At the r2SCAN level, Pt12Si5 (I4/m) shows a mean Bader charge (Pt) of -0.63 e and a mean Bader charge (Si) of 1.50 e.

According to r²SCAN+rVV10, Bi4HgS7 (Cm) has a hole mass (along b) of 0.37 m_e, a hole mass (at 2° from a) of 0.43 m_e and a hole mass (at 2° from the normal to the ab plane) of 9.2 m_e.

At the r2SCAN level, LaNiIrSnP (P4/nmm) shows a unscreened plasma energy of free electrons of 3.43 eV, a least unscreened plasma energy over polarisations of 3.21 eV, a lowest plasmon of 15.47 eV, a sunlight absorbed by an opaque piece of 50 %, a daylight through a 10 nm film of 23 % and a width of hyperbolic range of 0.00 eV.

According to HSE06 + spin-orbit coupling, hole-type charge carriers in Ga2AlAsTe3 (Cm) has a Seebeck coefficient at 900 K (doping 1e+18 per cm³) of 163 μV/K, a Seebeck coefficient at 900 K (doping 1e+19 per cm³) of 419 μV/K, a Seebeck coefficient at 900 K (doping 1e+20 per cm³) of 239 μV/K and a Seebeck coefficient at 900 K (doping 1e+21 per cm³) of 67 μV/K.